Simulation summary

Calculations on the (0001) rhombohedral Al3Ba3P5 surface (space group R-3c, No. 167) (3 Ba termination above 3 P) with r2SCAN+rVV10 yield a surface energy of 0.8 J/m2.
Calculations on the (110) orthorhombic SnAg8Se6 surface (space group Pmn2_1, No. 31) (Se termination above Ag, Ag and Ag) with r2SCAN yield a surface energy of 0.2 J/m2.
Calculations on the (211) orthorhombic Ga5Au3Dy2 surface (space group Ibam, No. 72) with r2SCAN yield a surface energy of 1.1 J/m2.
With r2SCAN+rVV10, we obtain for the (20-1) monoclinic Ta2MnSe6 surface (space group C2/m, No. 12) (Se termination above 2 Se) a surface energy of 0.2 J/m2.
With r2SCAN, we obtain for the (10-14) rhombohedral Cu4BaAs2 surface (space group R-3m, No. 166) (Cu termination above Cu and As) a surface energy of 0.7 J/m2.
Calculations on the (100) tetragonal TaTiCrO6 surface (space group P4_2nm, No. 102) (3 O termination above CrTiTa) with r2SCAN+U yield a surface energy of 1.4 J/m2.
With r2SCAN+rVV10, we obtain for the (221) cubic Sn2Sr6NF surface (space group Fm-3m, No. 225) a surface energy of 0.9 J/m2.
With PBEsol, we obtain for the (111) cubic Rh2ZrMg surface (space group Fm-3m, No. 225) a surface energy of 2.2 J/m2.
Calculations on the (111) tetragonal GaNi6Ti surface (space group P4/mmm, No. 123) (nonmagnetic calculation) with PBEsol yield a surface energy of 2.6 J/m2.
Calculations on the (02-27) trigonal Zr2Y3N4 surface (space group P-3m1, No. 164) with r2SCAN+rVV10 yield a surface energy of 1.5 J/m2.
With r2SCAN, we obtain for the (10-10) hcp Hf surface (space group P6_3/mmc, No. 194) a surface energy of 2.1 J/m2.
Calculations on the (10-10) hexagonal Tb surface (space group P6_3/mmc, No. 194) with r2SCAN+rVV10 yield a surface energy of 1.2 J/m2.